First-principles data

Q: What does r2SCAN give for Ag2SiP2 (space group I-42d)?
A: The cell volume V is 376.0 Å³ and the number of formula units Z is 4.

Task: estimate the r2SCAN result for Mg3TiPd4 (space group P4/mmm).
Answer: cell volume 126.8 Å³, number of formula units Z 1 and volume per atom 15.86 Å³

Q: What does rev-vdW-DF2 give for CdSnGe2O4 (space group Cm)?
A: The unit cell volume is 234.7 Å³ and the number of atoms in the cell is 16.

Q: What does rVV10 give for type-II clathrate Na3Si17?
A: The unit-cell volume (Z = 8) is 3278 Å³.

Q: What does LDA give for GaAl2As2Sb (space group I-4m2)?
A: The unit cell volume (Z = 2) is 291.1 Å³ and the volume per atom is 24.26 Å³.

Task: estimate the MACE-MPA-0 (machine-learned potential) result for MgCdZn2Te4 (space group P3m1).
Answer: unit cell volume 262.0 Å³, number of atoms in the cell 8 and volume per atom 32.76 Å³

Task: estimate the vdW-DF2 result for Tl3AsS4 fangite.
Answer: cell volume (Z = 4) 1025 Å³ and volume per atom 32.02 Å³

Q: What does PET-OMAD-S (machine-learned potential) give for RbNa2P (space group Pmmn)?
A: The unit-cell volume (Z = 2) is 235.1 Å³.